Calculated properties

Compound & Space group & Case & Method & Result \\
\hline
monazite-type LaCrO4 & - & at 600 K & r2SCAN+U & isochoric volumetric heat capacity 2.78 MJ/(m³ K) \\
CsZn2(BO3)Cl2 & R32 & at 300 K & r2SCAN meta-GGA & isochoric volumetric heat capacity 1.39 MJ/(m³ K) \\
SrCo3(CO3)4 & R3 & at 300 K & r2SCAN+U & isochoric volumetric heat capacity 2.46 MJ/(m³ K) \\
cubic Ba$_{2}$BiScO$_{6}$ & Fm$\bar{3}$m & at T = 300 K & r2SCAN meta-GGA & isochoric volumetric heat capacity 2.36 MJ/(m³ K); size of cubic forces relative to harmonic forces in per cent for classical thermal motion 15 \\
rhombohedral Cr$_{2}$(CN$_{2}$)$_{3}$ & R$\bar{3}$c & at T = 300 K & r2SCAN meta-GGA & isochoric volumetric heat capacity 2.30 MJ/(m³ K) \\
triclinic FeVMoO$_{7}$ & P$\bar{1}$ & at T = 300 K & r2SCAN+U & isochoric volumetric heat capacity 2.12 MJ/(m³ K) \\